Computed values

[GGA-PBEsol] In2Sc3N5 (space group C2/m): formation energy from the elements = -1.13 eV/atom
[LDA] Rb2AgRhH6 (space group P-3m1): formation energy from the elements = -0.37 eV/atom
[r²SCAN] Ca2AuSi3 (space group Fmmm): formation energy from the elements = -0.69 eV/atom
[r2SCAN+D3(BJ)] Zr3Ti2Se10 (space group C2/m): formation energy from the elements = -1.46 eV/atom